First-principles data

1. barium cerium aluminum sulfide Ba2CeAlS5 (Cmc21): r2SCAN+rVV10 shifted to the HSE06 gap refractive index n along [100] at λ = 589 nm 2.17, b-axis refractive index at 589 nm 2.13, real part of the refractive index for E ∥ c at 589 nm 2.12
2. Y-Au-Al compound YAu3Al (P21/m): DFT-r2SCAN ΔEf -0.7 eV per atom